First-principles data

[r²SCAN] MgSi0.5Ge0.5N2 (space group Pna21), random mixed crystal: enthalpy of mixing = 7.1 meV per atom, ΔH_mix/[x(1 − x)] = 0.114 eV per shared site, calculated density = 3.82 g/cm3, excess volume over the linear Vegard interpolation between end members = 0.0 %
[r²SCAN] Sr0.75Ba0.25Bi2Ta2O9 (space group I4/mmm), random mixed crystal (remark: The cell didn't keep the structure that is given, since the atoms of one kind of site moved 0.44 Å together, so its values are those of a distorted form): enthalpy of mixing = -18.5 meV per atom, ΔH_mix/[x(1 − x)] = -1.381 eV per shared site, calculated density = 8.71 g/cm3, excess volume over the linear Vegard interpolation between end members = 3.3 %